Computed values

Ta2Br [No. 12]
functional: DFT-r2SCAN
volume of the conventional unit cell (6 atoms): 116.4 Å³

rock-salt CdO
functional: DFT-PBE
volume of the conventional unit cell: 108.0 Å³
number of atoms in the cell: 8

YAlSi [No. 189]
functional: DFT-PBEsol
volume of the conventional unit cell (Z = 3): 171.0 Å³
volume per atom: 19.00 Å³

MoPt2 [No. 227]
functional: DFT-PBEsol
volume of the conventional unit cell: 377.4 Å³
number of atoms in the cell: 24

Pd4Mn5 [No. 71]
functional: DFT-PBEsol
remark: not the ground state
volume of the conventional unit cell: 254.3 Å³
number of formula units Z: 2

Li2PdO3 [No. 12]
functional: DFT-r2SCAN
volume of the conventional unit cell: 215.8 Å³
number of atoms in the cell: 24
volume per atom: 8.990 Å³

LuCoSi [No. 129]
functional: DFT-HSE06
volume of the conventional unit cell: 98.46 Å³
number of atoms in the cell: 6

PbYAgS2Se [No. 63]
functional: r²SCAN+rVV10+SOC
volume of the conventional unit cell: 566.4 Å³
number of atoms in the cell: 24

InGaWO6 [No. 113]
functional: DFT-r2SCAN
volume of the conventional unit cell (18 atoms): 203.6 Å³

Cs2ZnSnS4 [Fddd]
functional: r²SCAN+rVV10
volume of the conventional unit cell: 2019 Å³
number of atoms in the cell: 64

Ti3VO8 [No. 71]
functional: SevenNet-l3i5 (machine-learned potential)
volume of the conventional unit cell: 254.7 Å³
number of formula units Z: 2
volume per atom: 10.61 Å³

NiRu2Co [No. 187]
functional: DFT-PBEsol
volume of the conventional unit cell (4 atoms): 47.78 Å³
volume per atom: 11.94 Å³

ZnAs [Pbca]
functional: LAK
volume of the conventional unit cell (Z = 8): 329.6 Å³
volume per atom: 20.60 Å³

RaO [No. 186]
functional: DFT-PBEsol
volume of the conventional unit cell (4 atoms): 110.3 Å³
volume per atom: 27.59 Å³

Zr2NiSi3 [P63/mmc]
functional: SevenNet-0 (machine-learned potential)
volume of the conventional unit cell: 176.4 Å³
number of formula units Z: 2

Li4In3Ga [P4/mmm]
functional: DFT-r2SCAN
volume of the conventional unit cell: 145.8 Å³
number of formula units Z: 1